Computed values

With r²SCAN, we obtain for Sc3Ni4As4 (space group Pm) a volume per atom of 16.0 A^3/atom.
Calculations on conduction-band electrons in trigonal RbLiCrO4 (space group P31c, trigonal) with r2SCAN + spin-orbit coupling (remark: The electrons are so heavy that they may hop rather than move in bands, which the calculation assumes) yield a S at carrier concentration 1e+18 cm⁻³ and T = 600 K of -854 μV K⁻¹, a S at carrier concentration 1e+19 cm⁻³ and T = 600 K of -656 μV K⁻¹, a S at carrier concentration 1e+20 cm⁻³ and T = 600 K of -457 μV K⁻¹ and a S at carrier concentration 1e+21 cm⁻³ and T = 600 K of -257 μV K⁻¹.